At the r²SCAN level, Al3FeRh4 (I4/mmm, tetragonal) shows a unit cell volume of 423.0 Å³ and a number of atoms in the cell of 32.

At the r²SCAN level, GdLaO3 (Pnma, orthorhombic) shows a volume of the unit cell of 315.6 Å³, a number of atoms in the cell of 20 and a volume per atom of 15.78 Å³.